DFT results

Compound & Symmetry & System & Method & Result & measured \\
\hline
GaTeBr₃Cl₄ & P3, No. 143 & - & r2SCAN+D4 & density 2.87 g/cm^3; energy relative to competing phases 15 meV/atom & - \\
SbAsO₄ & P2₁/m, No. 11 & - & a fit to the RPA's screening (on r2SCAN's bands) & screening parameter 1.29 Å⁻¹ & - \\
Ho₂Cu₂GaSi & P3m1, No. 156 & - & r2SCAN meta-GGA & density 8.32 g/cm^3; energy relative to competing phases 26 meV/atom; DOS at the Fermi level 0.43 per eV per atom & - \\
CO2 & R-3c & - & r2SCAN meta-GGA & density 2.81 g/cm^3; energy relative to competing phases 687 meV/atom; cohesion energy 5.08 eV/atom & CO2 (solid, Pa-3): density = 1.5952 g/cm³ (173.15 K, solid at equilibrium with its vapour) \\
Cs₂AgCuF₆ & Fm3̄m, No. 225 & - & HSE06 hybrid DFT & calculated electronic band gap 2.4 eV & - \\
Mo₂SiP & P6̄m2, No. 187 & - & GGA-PBEsol & bulk resistivity × MFP, directional mean 13.09 10⁻¹⁶ Ω m²; in-plane ρ0 × λ (⊥ c) 12.86 10⁻¹⁶ Ω m²; product of resistivity and electron mean free path along the c direction 13.56 10⁻¹⁶ Ω m²; νH 0.256; longitudinal wave speed cL in a polycrystal 7.412 km s⁻¹; transverse elastic wave velocity in the polycrystal 4.245 km s⁻¹ & - \\
NbS₂Cl₂ & C2/m, No. 12 & temperature: 300 & r2SCAN+rVV10 & lattice thermal conductivity along the most conductive direction at 300 K (dispersion-corrected r2SCAN) 11.8 W/(m K); κL (avg., isotopically pure, 300 K, r2SCAN-BTE) 6.87 W/(m K); fractional four-phonon contribution to the inverse lifetime of heat-carrying phonons at 300 K from Boltzmann transport theory at the r2SCAN level 6 %; phonon mean free path at which the normalized cumulative κL reaches 0.5 (BTE with r2SCAN, T = 300 K) 51.2 nm & - \\
RbOCN & Ima2, No. 46 & - & r2SCAN+rVV10 & net magnetic moment μ 0.0 μB/atom & - \\